Simulation summary

formula, symmetry, system, method, remark, formation energy with Fermi level in mid gap [eV]
GaO₆SbSr₂, I4/m, "missing oxygen atom, 4e site at (0, 0, 0.25), most favorable growth conditions for the defect", r²SCAN with HSE06 band edges, further charges may be stable, -0.08
Ge8Se7S, P-1, "N on Se's site, site 2i at 0.39 0.41 0.65, in the growth that favours it most", r²SCAN+rVV10 with HSE06 band edges, further charges may be stable, 1.77